Computed values

Compound & Symmetry & Case & Method & Result & lab value \\
\hline
cubic Laves phase LuCo$_2$ & - & - & r²SCAN & density 11.08 g/cm³; cohesive energy 4.79 eV/atom; states at Fermi level 1.065 per eV per atom & - \\
YCuS$_2$ & Pnma & - & r²SCAN+D4 & density 4.39 g/cm³; energy above competing phases 13 meV/atom & - \\
Rb$_2$AgPS$_4$ & Ibam & - & r²SCAN+rVV10 & volume 27.4 Å³/atom & - \\
NaTlAl$_2$Se$_4$ & I422 & - & r²SCAN, of the electrons alone, at long wavelengths & birefringence 0.024; refractive index 2.517 & - \\
purple plague (AuAl$_2$) & Fm$\bar{3}$m & +1% (001) biaxial strain & r²SCAN & resistivity from phonons at 300 K (in the basal plane) 6.076 μΩ cm; resistivity from phonons at 300 K (along c) 6.204 μΩ cm; electron-phonon coupling constant λ 0.355; electrons' mean free path at 300 K 18.13 nm & unstrained AuAl2 (Fm-3m): resistivity 8 μΩ cm; unstrained AuAl2 (face-centred cubic, Fm-3m): resistivity 7.9 μΩ cm \\
Pd$_3$Te$_4$ & Pm$\bar{3}$m & - & GGA-PBEsol & volume 23.1 Å³/atom & - \\
B1 potassium chloride & - & - & HSE06@PBE & calculated band gap 6.59 eV & band gap 8.5 eV (rock-salt, approximate) \\
ordered Sn$_{0.5}$Si$_{0.5}$O$_2$ & Cc & -1% [100] uniaxial strain & HSE06@PBE & calculated smallest direct gap 4.623 eV & - \\
K2ZnSi5S12 & P1 & - & r²SCAN+rVV10 & density 2.48 g/cm³; energy above competing phases -1 meV/atom; cohesive energy 4.19 eV/atom & - \\
Tl2SeS2 & Imm2 & - & r²SCAN, of the electrons alone, at long wavelengths & refractive index 2.904; birefringence 0.149 & - \\
KAuS$_2$ & C2/m & gap: HSE06, wavelength: 589, thickness: 500 & r²SCAN with spin-orbit coupling, by independent particles and with the shift to HSE06's gap, at long wavelengths & long-wave refractive index by independent particles with spin-orbit coupling 2.38; long-wave birefringence by independent particles with spin-orbit coupling 1.012 & - \\
Ti$_2$MoB$_4$ & Imm2 & - & r²SCAN & energy of formation -0.96 eV/atom & - \\
YZn$_4$Al$_4$P$_8$ & P$\bar{3}$m1 & - & a learned potential, quasi-harmonic to first order, on a structure that the potential relaxed and DFT didn't & mean linear thermal expansion at 300 K by a learned potential 6.6 10⁻⁶/K; mean linear thermal expansion from 300 to 1000 K by a learned potential 7.5 10⁻⁶/K; mean Grüneisen parameter at 300 K by a learned potential 0.92; thermal pressure coefficient at 300 K by a learned potential 1.66 MPa/K; thermal expansion along a at 300 K by a learned potential 4.7 10⁻⁶/K; thermal expansion along b at 300 K by a learned potential 4.7 10⁻⁶/K & - \\
In2AlPSb2 & I-4m2 & - & PET-OMat-S (machine-learned potential) & elastic constant C44 31.04 GPa; Poisson's ratio (Hill average) 0.283; Vickers hardness (empirical estimate) 3.672 GPa; longitudinal speed of sound in a polycrystal 4.108 km/s; transverse speed of sound in a polycrystal 2.260 km/s; elastic Debye temperature 239.1 K & - \\
Cu$_2$PdWTe$_4$ & P$\bar{4}$2m & - & r²SCAN & volume 26.4 Å³/atom & - \\
indium antimonate & Cmmm & - & HSE & calculated least direct gap 2.49 eV & - \\